DFT-PBE run on Mg2SSe [Cm] finished: conventional cell volume = 597.5 Å³, number of formula units Z = 6
HSE06+D3 run on C4H5N3O5 [P-1] finished: conventional cell volume (Z = 2) = 327.9 Å³
DFT-r2SCAN run on Al3Er2N5 [Pmn21] finished: conventional cell volume (80 atoms) = 949.6 Å³
DFT-PBEsol run on CsHfF3 [Pm-3m] finished: conventional cell volume (Z = 1) = 84.22 Å³, volume per atom = 16.84 Å³
r2SCAN+U run on PuRb2O2Br4 [C2/m] finished: conventional cell volume = 569.3 Å³, number of atoms in the cell = 18
DFT-PBEsol run on In2CuAuSe4 [I-4] finished: conventional cell volume = 408.3 Å³, number of atoms in the cell = 16, volume per atom = 25.52 Å³
r2SCAN+U run on MgCu16Gd7O32 [P1] finished: conventional cell volume (Z = 1) = 614.9 Å³
MACE-MPA-0 (machine-learned potential) run on Mo3Ti2NbN6 [P3m1] finished: conventional cell volume = 122.7 Å³, number of formula units Z = 1
DFT-r2SCAN run on Be2Ir2Mg [I4/mmm] finished: conventional cell volume = 135.9 Å³, number of formula units Z = 2
PET-OMat-S (machine-learned potential) run on CuMo3 [P2/m] finished: conventional cell volume = 59.82 Å³, number of atoms in the cell = 4
DFT-r2SCAN run on InNi2Sc8 [C2/m] finished: conventional cell volume = 474.8 Å³, number of atoms in the cell = 22
rVV10 run on dicalcium nitride [R-3m] finished: conventional cell volume (hexagonal axes, Z = 3) = 213.6 Å³, volume per atom = 23.73 Å³